Simulation summary

SevenNet-0 (machine-learned potential) gives trigonal Mn2Rh3Ge (space group P-3m1) a unit cell volume (6 atoms) of 84.40 Å³ and a volume per atom of 14.07 Å³. PET-OMat-S (machine-learned potential) predicts that CsCl-type ZrZn has a unit cell volume (Z = 1) of 37.26 Å³. DFT (PBE) gives HoV4FeSn7 (space group Imm2) a unit cell volume (26 atoms) of 511.2 Å³. r2SCAN meta-GGA gives Co5Pt4 (space group I4/mmm) a conventional cell volume of 234.4 Å³, a number of formula units Z of 2 and a volume per atom of 13.02 Å³. r2SCAN meta-GGA predicts that cubic ordered Ni3Ge0.5Si0.5 (space group Fm-3m) has a conventional cell volume of 342.7 Å³ and a number of atoms in the cell of 32. r2SCAN+rVV10 gives orthorhombic Ca2Zn3Ga5 (space group Ibam) a unit cell volume (Z = 4) of 743.2 Å³ and a volume per atom of 18.58 Å³. r2SCAN meta-GGA gives cubic TaB (space group Fm-3m) a unit cell volume (8 atoms) of 96.28 Å³. PET-MAD-S 1.6 (machine-learned potential) gives rhombohedral Lu2O3 (space group R-3c) a unit cell volume (hexagonal axes) of 405.7 Å³ and a number of atoms in the cell of 30. DFT (PBEsol) predicts that tetragonal NbGe2 (space group I4/mmm) has a unit cell volume (Z = 2) of 95.76 Å³. DFT-LDA gives tetragonal ordered Ba0.5Sr0.5O (space group P4/mmm) a unit cell volume of 73.48 Å³ and a number of atoms in the cell of 4. optPBE-vdW predicts that hexagonal CaMoN2 (space group P6_3/mmc) has a unit-cell volume of 91.92 Å³, a number of formula units Z of 2 and a volume per atom of 11.49 Å³. r2SCAN+rVV10 gives triclinic CoSiTe4 (space group P1) a unit-cell volume (78 atoms) of 2065 Å³ and a volume per atom of 26.48 Å³. r2SCAN meta-GGA predicts that orthorhombic Ti2CuAlB5 (space group Cmcm) has a cell volume V of 328.0 Å³ and a number of atoms in the cell of 36. r2SCAN meta-GGA gives rhombohedral NaInO2 (space group R-3m) a conventional cell volume (hexagonal axes, Z = 3) of 149.0 Å³ and a volume per atom of 12.42 Å³. r2SCAN meta-GGA gives tetragonal CuAl (space group P4/mmm) a volume of the conventional unit cell of 25.99 Å³ and a number of atoms in the cell of 2. r2SCAN+D3(BJ) predicts that orthorhombic W2MoSi6 (space group C222) has a cell volume of 236.4 Å³ and a number of atoms in the cell of 18. DFT-LDA predicts that Sr2PbHfO6 (space group Fm-3m) has a unit-cell volume (40 atoms) of 566.6 Å³. r2SCAN meta-GGA gives orthorhombic BeB2S4 (space group Pna2_1) a cell volume (28 atoms) of 395.4 Å³. r2SCAN meta-GGA predicts that monoclinic PtVB5As2P4O26 (space group P2) has a cell volume V of 455.9 Å³ and a number of formula units Z of 1. r2SCAN meta-GGA predicts that NaDyTi2O6 (space group R3) has a volume of the conventional unit cell (hexagonal axes, 30 atoms) of 336.6 Å³ and a volume per atom of 11.22 Å³. r2SCAN meta-GGA gives CrNi6In (space group P4/mmm) a cell volume V of 94.00 Å³ and a number of formula units Z of 1. r2SCAN meta-GGA gives hexagonal GeSiO4 (space group P-6m2) a unit cell volume of 225.0 Å³ and a number of formula units Z of 2. r2SCANh gives orthorhombic AgAuSe (space group Cmcm) a unit-cell volume (Z = 4) of 287.2 Å³ and a volume per atom of 23.93 Å³. DFT (PBE) predicts that NbTiO4 (space group Cmmm) has a conventional cell volume (12 atoms) of 136.2 Å³.